First-principles data

an Y2SiO5(11-1) (C2/c)/RbO(011) (Immm) junction was studied in r2SCAN+rVV10, where its work of separation W_sep equals 0.890 J/m^2, its minimum interfacial distance equals 2.15 Å and its interface dipole equals 2.08 eV.